MnPd2O6 in P-31m, (0001) surface, ending in 3 O over MnPd2, from the bulk band edges / r2SCAN+rVV10 / surface ionization energy: 7.86 eV
GaSbO4 (131) in #65, O termination above O and GaSb, from the bulk band edges / r²SCAN / surface ionization energy: 7.29 eV
NH4Zn4(NH3)(PO4)3 in P-1, (01-1) surface, ending in H (out of H2O) over O, HO (out of H2O) and N, from the bulk band edges / r²SCAN / surface ionization energy: 6.80 eV
V2Zn2O7 (211) in #227 / r²SCAN / surface ionization energy: 7.69 eV